## Al5Cu2Zr (space group I4/mmm)
DFT (r2SCAN) results
states at the Fermi level per eV per atom of its element (Zr 4d): 0.53
states at the Fermi level per eV per atom of its element (Cu 3d): 0.047
states at the Fermi level per eV per atom of its element (Al 3p): 0.16

## IrMn3Ti4 (space group Pmmm)
r²SCAN + SOC results
spin magnetisation: 0.17 T

## GaIn4Sn4 (space group P2/m)
DFT (r2SCAN) results
formation energy: 0.08 eV/atom

## Ge2NOSr6 (space group Fm-3m)
r²SCAN+rVV10 results
states at the Fermi level per eV per atom of its element (Sr 4d): 0.33
states at the Fermi level per eV per atom of its element (Ge 4s): 0.005
states at the Fermi level per eV per atom of its element (Ge 4p): 1.56
states at the Fermi level per eV per atom of its element (O 2p): 0.017
states at the Fermi level per eV per atom of its element (N 2p): 0.054